{"compound": "trigonal Ti5Ru7Sn3", "space_group": "#156", "method": "DFT (r2SCAN)", "unit cell volume (15 atoms) [Å³]": 230.2}
{"compound": "wurtzite GaAs", "method": "hybrid DFT (HSE06)", "unit cell volume [Å³]": 91.77, "number of formula units Z": 2}
{"compound": "trigonal ScHf2N3", "space_group": "#164", "method": "DFT (r2SCAN)", "unit cell volume (Z = 1) [Å³]": 69.06, "volume per atom [Å³]": 11.51}
{"compound": "alpha-YSF", "space_group": "P4/nmm", "method": "DFT (r2SCAN)", "unit cell volume [Å³]": 97.38, "number of atoms in the cell": 6}
{"compound": "rhombohedral BaFe3(CO3)4", "space_group": "#146", "method": "r2SCAN+U", "unit cell volume (hexagonal axes) [Å³]": 679.2, "number of formula units Z": 3}
{"compound": "triclinic AuGaSiO5", "space_group": "#1", "method": "DFT (r2SCAN)", "unit cell volume (Z = 10) [Å³]": 1080, "volume per atom [Å³]": 13.50}
{"compound": "orthorhombic Li2MnCl4", "space_group": "#74", "method": "r2SCAN+rVV10", "unit cell volume [Å³]": 560.8, "number of formula units Z": 4}
{"compound": "monoclinic AgAsSe2", "space_group": "#9", "method": "r2SCAN+rVV10", "unit cell volume [Å³]": 366.4, "number of formula units Z": 4}
{"compound": "cubic K4Br3Cl", "space_group": "#229", "method": "PET-OMat-S (machine-learned potential)", "unit cell volume [Å³]": 510.2, "number of atoms in the cell": 16}
{"compound": "trigonal Ta4Cr2C3", "space_group": "#156", "method": "r2SCAN+rVV10", "unit cell volume (9 atoms) [Å³]": 111.5}
{"compound": "hexagonal MoBC", "space_group": "#187", "method": "PET-OMat-S (machine-learned potential)", "unit cell volume [Å³]": 26.43, "number of atoms in the cell": 3}
{"compound": "cubic Cr3InN", "space_group": "#221", "method": "DFT-LDA", "unit cell volume [Å³]": 56.66, "number of atoms in the cell": 5}